First-principles data

Q: What does r2SCAN give for a random mixed crystal of SrZr0.75Sn0.25O3 [#62]?
A: The mixing enthalpy is -5.5 meV per atom, the ΔH_mix/[x(1 − x)] is -0.146 eV per shared site, the D_calc is 5.65 g/cm3 and the V/V_Vegard − 1 is 0.0 %.

Task: estimate the r2SCAN result for a random mixed crystal of CuAl0.107B0.893Se2 [#122].
Answer: mixing enthalpy 12.6 meV per atom, ΔH_mix/[x(1 − x)] 0.528 eV per shared site, D_calc 5.59 g/cm3 and V/V_Vegard − 1 0.0 %

Q: What does r2SCAN give for a random mixed crystal of Zr5Ge0.75Pt2.25 [#193]?
A: The mixing enthalpy is 29.4 meV per atom, the ΔH_mix/[x(1 − x)] is 0.419 eV per shared site, the net magnetic spin moment μ_spin is 0.00 μB per atom, the D_calc is 9.89 g/cm3 and the V/V_Vegard − 1 is 0.2 %.

Task: estimate the r²SCAN+U result for a random mixed crystal of V0.5Rh1.5O3 [#167].
Answer: mixing enthalpy 1.0 meV per atom, ΔH_mix/[x(1 − x)] 0.013 eV per shared site, net magnetic spin moment μ_spin 0.00 μB per atom, D_calc 7.23 g/cm3 and V/V_Vegard − 1 -0.1 %

Q: What does r2SCAN give for a random mixed crystal of Zr0.5Hf0.5Ge2 [#63]?
A: The mixing enthalpy is -0.2 meV per atom, the ΔH_mix/[x(1 − x)] is -0.003 eV per shared site, the D_calc is 8.60 g/cm3 and the V/V_Vegard − 1 is 0.0 %.

Task: estimate the r2SCAN result for a random mixed crystal of Cu0.75Ag0.25AlS2 [#122].
Answer: mixing enthalpy 10.6 meV per atom, ΔH_mix/[x(1 − x)] 0.226 eV per shared site, D_calc 3.61 g/cm3 and V/V_Vegard − 1 -0.1 %

Q: What does r2SCAN give for a random alloy of Cu2Zn0.917Mg0.083SiSe4 [Pmn21]?
A: The mixing enthalpy is 0.3 meV per atom, the ΔH_mix/[x(1 − x)] is 0.034 eV per shared site, the D_calc is 5.22 g/cm3 and the V/V_Vegard − 1 is 0.0 %.

Task: estimate the r²SCAN+rVV10 result for a random alloy of Ta0.762Nb0.238Te2 [C2/m].
Answer: mixing enthalpy -1.1 meV per atom, ΔH_mix/[x(1 − x)] -0.019 eV per shared site, D_calc 8.61 g/cm3 and V/V_Vegard − 1 0.1 %

Task: estimate the r2SCAN result for a random alloy of Cu2Hg0.25Mn0.75SiSe4 [Pmn21].
Answer: mixing enthalpy 0.9 meV per atom, ΔH_mix/[x(1 − x)] 0.040 eV per shared site, net magnetic spin moment μ_spin 0.00 μB per atom, D_calc 5.33 g/cm3 and V/V_Vegard − 1 0.0 %

Task: estimate the r²SCAN+rVV10 result for a random mixed crystal of Bi3SbTe3 [#166].
Answer: mixing enthalpy 6.7 meV per atom, ΔH_mix/[x(1 − x)] 0.063 eV per shared site, D_calc 7.85 g/cm3 and V/V_Vegard − 1 0.5 %

Q: What does r²SCAN+U give for a random alloy of NiW0.75Mo0.25O4 [P2/c]?
A: The mixing enthalpy is -0.1 meV per atom, the ΔH_mix/[x(1 − x)] is -0.004 eV per shared site, the net magnetic spin moment μ_spin is 0.00 μB per atom, the D_calc is 7.37 g/cm3 and the V/V_Vegard − 1 is -0.1 %.

Q: What does r²SCAN+U give for a random mixed crystal of V1.75Ga0.25O3 [#15]?
A: The mixing enthalpy is 9.6 meV per atom, the ΔH_mix/[x(1 − x)] is 0.220 eV per shared site, the D_calc is 5.08 g/cm3 and the V/V_Vegard − 1 is 0.3 %.

Task: estimate the r2SCAN result for a random mixed crystal of Ni3Si0.5Fe0.5 [#221].
Answer: mixing enthalpy 22.4 meV per atom, ΔH_mix/[x(1 − x)] 0.359 eV per shared site, net magnetic spin moment μ_spin 0.76 μB per atom, D_calc 8.51 g/cm3 and V/V_Vegard − 1 0.2 %

Task: estimate the r2SCAN result for a random alloy of Cu2Hg0.5Fe0.5GeS4 [I-42m].
Answer: mixing enthalpy 3.4 meV per atom, ΔH_mix/[x(1 − x)] 0.107 eV per shared site, net magnetic spin moment μ_spin 0.00 μB per atom, D_calc 4.95 g/cm3 and V/V_Vegard − 1 -0.1 %

Q: What does r2SCAN give for a random mixed crystal of Ba2Sn0.111Zr0.889O4 [#139]?
A: The mixing enthalpy is -1.6 meV per atom, the ΔH_mix/[x(1 − x)] is -0.117 eV per shared site, the D_calc is 6.08 g/cm3 and the V/V_Vegard − 1 is 0.0 %.

Task: estimate the r²SCAN+rVV10 result for a random alloy of Cu2Cd0.6Zn0.4GeTe4 [I-42m].
Answer: mixing enthalpy 1.1 meV per atom, ΔH_mix/[x(1 − x)] 0.038 eV per shared site, D_calc 6.04 g/cm3 and V/V_Vegard − 1 0.0 %